| formula | space group | theory | remark | result |
|---|---|---|---|---|
| La4NiPd3 | #25 | DFT (r2SCAN) | - | worst-axis ρ_0λ 19.7 ×10⁻¹⁶ Ω m² |
| Sr3Mn2FeO9 | #164 | r²SCAN+U | may be too low, without LO-TO splitting | maximum phonon frequency 713 cm^-1 |